Computed values

formula  symmetry  theory  result
Na3LaS3  R-3  r²SCAN+rVV10  volume of the conventional unit cell (hexagonal axes, 42 atoms) 1069 Å³
CuAl3  Pm-3m  optB88-vdW  volume of the conventional unit cell (4 atoms) 60.84 Å³; volume per atom 15.21 Å³
LaCuOTe  P4/nmm  r2SCAN meta-GGA  volume of the conventional unit cell (Z = 2) 163.7 Å³
InAl5PAs5  Cm  WC  volume of the conventional unit cell (24 atoms) 567.9 Å³
ordered Sc0.8Al0.2N  I4/m  MACE-MPA-0 (machine-learned potential)  volume of the conventional unit cell (20 atoms) 218.0 Å³
VNbO4  I-4m2  GGA-PBEsol  volume of the conventional unit cell (12 atoms) 143.7 Å³
Li2Pr2Cr3O10  C2/m  PBE+U  volume of the conventional unit cell (34 atoms) 378.4 Å³
CaSc5In3  P6_3/mcm  r2SCAN meta-GGA  volume of the conventional unit cell 433.1 Å³; number of atoms in the cell 18
NaTlSe2  R-3m  DFT-LDA  volume of the conventional unit cell (hexagonal axes, Z = 3) 288.8 Å³
fluorite-type PtSn2  -  GGA-PBE  volume of the conventional unit cell (Z = 4) 287.5 Å³
PbGaAlSe4  P4/nbm  PET-MAD-S 1.6 (machine-learned potential)  volume of the conventional unit cell 372.8 Å³; number of formula units Z 2
NbGaSi  Cmcm  r2SCAN meta-GGA  volume of the conventional unit cell 184.8 Å³; number of formula units Z 4